First-principles data

formula; symmetry; theory; remark; ratio of bulk modulus to shear modulus; longitudinal sound velocity [km s⁻¹]; sound velocity v_T (shear mode) [km s⁻¹]; average elastic wave velocity v_m [km s⁻¹]; Θ_D [K]; lower limit of lattice thermal conductivity [W/(m·K)]; measured
FePdSe4; C2/m; r2SCAN+rVV10; metallic, and in good metals electrons carry most of the heat; 2.22; 3.56; 1.89; 2.11; 233; 0.56; -
ZnAs2; I4_122, #98; DFT-r2SCAN; -; 1.65; 4.19; 2.43; 2.69; 288; 0.65; ZnAs2 (monoclinic, P21/c): Debye temperature 234 K
HfZrCo4B4; P4/mmm, #123; DFT-r2SCAN; metallic, and in good metals electrons carry most of the heat; 1.44; 7.35; 4.42; 4.89; 673; 1.9; -
C10H18O6; P2_1/c, #14; r2SCAN+rVV10; -; 1.68; 4.31; 2.48; 2.76; 428; 1.4; -
HfIrPdIn; F-43m, #216; DFT-r2SCAN; metallic, and in good metals electrons carry most of the heat; 4.88; 4.09; 1.64; 1.86; 214; 0.61; -
Ti5SiSb2; I4/mcm; DFT-r2SCAN; metallic, and in good metals electrons carry most of the heat; 1.80; 6.09; 3.44; 3.83; 441; 1.1; -
Ca3RhIn3Sn2; P-62m; DFT-r2SCAN; metallic, and in good metals electrons carry most of the heat; 1.80; 4.09; 2.31; 2.57; 261; 0.57; -
SrSc2Ga4; Immm, #71; DFT-r2SCAN; metallic, and in good metals electrons carry most of the heat; 1.76; 4.77; 2.71; 3.02; 321; 0.72; -